| Formula | Functional | Remark | Result |
|---|---|---|---|
| rhombohedral Sb2Te3(0001) covered by trigonal PtSe2(0001) | r2SCAN+rVV10 | this method failed a lab check: work of separation | work of separation 0.274 J m⁻² |
| Pm-3m YPd3(100) on I4/mmm SrGa4(112) | r2SCAN+rVV10 | - | work of separation 2.92 J m⁻²; shortest distance across the interface 2.46 angstrom; contact potential 1.06 eV |
| P6/mmm MgB2(10-11) on I41/amd MoB(001) | r2SCAN+rVV10 | - | work of separation 3.74 J m⁻²; shortest distance across the interface 1.76 angstrom; contact potential -1.10 eV |
| hexagonal YSi2(10-10) covered by cubic FeNi3(100) | r2SCAN+rVV10 | - | work of separation 4.01 J m⁻²; shortest distance across the interface 2.16 angstrom; contact potential 0.16 eV |
| quartz-type AlAsO4(01-12) covered by α-Co2Si(001) | r2SCAN+rVV10 | this method failed a lab check: work of separation | work of separation 1.68 J m⁻² |
| orthorhombic LaScO3(100) covered by cubic NiAl(110) | r2SCAN+rVV10 | this method failed a lab check: work of separation | work of separation 1.55 J m⁻² |
| monoclinic TaTe2(20-1) covered by rhombohedral Bi3Se4(0001) | r2SCAN+rVV10 | - | work of separation 0.28 J m⁻²; shortest distance across the interface 3.47 angstrom; contact potential -0.42 eV |
| B1 MgO(100) covered by cubic SrMg(100) | r2SCAN+rVV10 | this method failed a lab check: work of separation | work of separation 0.781 J m⁻² |
| rhombohedral SrSn2As2(0001) covered by hexagonal WB2(0001) | r2SCAN+rVV10 | - | work of separation 1.80 J m⁻²; shortest distance across the interface 2.69 angstrom; contact potential 1.12 eV |
| Fm-3m Ag(100) on Fm-3m LiF(100) | r2SCAN+rVV10 | this method failed a lab check: work of separation | work of separation 0.470 J m⁻² |
| Mo(110)/ZrO2(110) (polar orthorhombic hafnia type) | r2SCAN+rVV10 | this method failed a lab check: a work of adhesion's change between two substrates | work of separation 1.94 J m⁻²; work of adhesion (limited to the metal's work of cohesion) 1.94 J m⁻²; Young–Dupré contact angle 115 ° |
| cubic TiN(100) covered by monoclinic TiO(20-1) | r2SCAN+rVV10 | - | work of separation 3.57 J m⁻²; shortest distance across the interface 2.07 angstrom; contact potential -0.0712 eV |
| orthorhombic NiFe2O4(100) [spinel (110)] covered by cubic ThO2(110) | r2SCAN+rVV10 | - | work of separation 1.66 J m⁻²; shortest distance across the interface 1.92 angstrom; interface dipole potential -1.99 eV |
| orthorhombic BiNbO4(010) covered by rhombohedral RbLuO2(0001) | r2SCAN+rVV10 | - | work of separation 0.889 J m⁻²; shortest distance across the interface 2.19 angstrom; interface dipole potential -3.46 eV |
| P-6m2 WC(11-20) on Cmc21 K2Se3(110) | r2SCAN+rVV10 | this method failed a lab check: work of separation | work of separation 1.99 J m⁻² |
| B1 NaH(100) covered by cubic MgSe(100) | r2SCAN+rVV10 | - | work of separation 0.329 J m⁻²; shortest distance across the interface 1.96 angstrom; interface dipole potential 0.978 eV |
| P4/mmm TiAlN2(001) [rock salt (100)] on P-3m1 Ti2O(10-10) | r2SCAN+rVV10 | - | work of separation 3.69 J m⁻²; shortest distance across the interface 2.16 angstrom; contact potential -2.11 eV |
| Pm-3m SrTiO3(100) on I41/a SrZnF4(001) | r2SCAN+rVV10 | - | work of separation 1.35 J m⁻²; shortest distance across the interface 2.05 angstrom; interface dipole potential -0.30 eV |
| tetragonal VNi3(112) covered by orthorhombic YSi(010) | r2SCAN+rVV10 | - | work of separation 2.98 J m⁻²; shortest distance across the interface 2.37 angstrom; contact potential -2.66 eV |
| cubic HfPdSn(110) covered by hexagonal Be(0001) | r2SCAN+rVV10 | this method failed a lab check: work of separation | work of separation 2.91 J m⁻² |
| cubic Mg3NF3(100) covered by orthorhombic AuSn4(010) | r2SCAN+rVV10 | this method failed a lab check: work of separation | work of separation 0.60 J m⁻² |
| Bi(0001) on MoSi2(110) (molybdenum disilicide structure) | r2SCAN+rVV10 | - | work of separation 1.08 J m⁻²; work of adhesion (limited to the metal's work of cohesion) 0.62 J m⁻²; Young–Dupré contact angle 0 °; metal–substrate distance 2.59 angstrom |
| B1 KF(100) covered by tetragonal MgF2(100) | r2SCAN+rVV10 | - | work of separation 0.386 J m⁻²; shortest distance across the interface 1.98 angstrom; interface dipole potential 2.78 eV |
| hexagonal YCu5(10-10) covered by orthorhombic PtSi(101) | r2SCAN+rVV10 | - | work of separation 3.21 J m⁻²; shortest distance across the interface 2.42 angstrom; contact potential 1.70 eV |
| R-3m NaScO2(0001) on Fd-3m Ge(110), fit 2 | r2SCAN+rVV10 | - | work of separation 0.427 J m⁻²; shortest distance across the interface 3.03 angstrom; interface dipole potential -2.91 eV |
| tetragonal ZnGeP2(110) covered by tetragonal WSi2(101) | r2SCAN+rVV10 | this method failed a lab check: work of separation | work of separation 1.87 J m⁻² |
| Ni(001)/molybdite-type MoO3(100) | r2SCAN+rVV10 | this method failed a lab check: a work of adhesion's change between two substrates | work of separation 1.55 J m⁻²; work of adhesion (limited to the metal's work of cohesion) 1.55 J m⁻²; Young–Dupré contact angle 118 ° |
| Fm-3m ScSe(100) on Fm-3m Rb2S(111) | r2SCAN+rVV10 | this method failed a lab check: work of separation | work of separation 0.218 J m⁻² |
| tetragonal AuI(001) covered by fcc Cu(110), lattice match 2 | r2SCAN+rVV10 | this method failed a lab check: work of separation | work of separation 0.668 J m⁻² |
| cubic Si(100) covered by hexagonal ZnO(11-20) | r2SCAN+rVV10 | - | work of separation 1.87 J m⁻²; shortest distance across the interface 1.71 angstrom; interface dipole potential -0.198 eV |
| rhombohedral Al2O3(11-23) covered by cubic La(100) | r2SCAN+rVV10 | this method failed a lab check: work of separation | work of separation 2.14 J m⁻² |
| cubic Y2Ti2O7(110) covered by face-centered cubic Au(110) | r2SCAN+rVV10 | this method failed a lab check: work of separation | work of separation 0.69 J m⁻² |